Computed values

formula, functional, result
"In0.125Ga0.875As/Al0.1875Ga0.8125As0.5625Sb0.4375 interface, strained to GaAs (001)", HSE06 + SOC, conduction band discontinuity ΔEc (positive if higher in Al0.1875Ga0.8125As0.5625Sb0.4375) 0.446 eV; valence band discontinuity ΔEv (positive if higher in In0.125Ga0.875As) -0.446 eV; computed band gap of In0.125Ga0.875As 1.09 eV; computed band gap of Al0.1875Ga0.8125As0.5625Sb0.4375 1.09 eV
"β-Al0.75In0.25GaO3/β-Al1.5Ga0.5O3 interface, strained to β-AlGaO3 (001)", a dielectric-dependent hybrid + SOC, conduction band discontinuity ΔEc (positive if higher in β-Al1.5Ga0.5O3) 0.951 eV; computed band gap of β-Al0.75In0.25GaO3 5.63 eV; computed band gap of β-Al1.5Ga0.5O3 6.91 eV